First-principles data

r2SCAN meta-GGA predicts that stannite copper cadmium tin sulphide (102) (outermost layer 2 S, subsurface Cu2CdSn) has a work function of 5.38 eV. DFT-LDA gives P substituting for Se (site 4 of 4) in a sheet of ZrSn2S2Se4 (1 in 12) (remark: doubtful) a work function of 6.30 eV.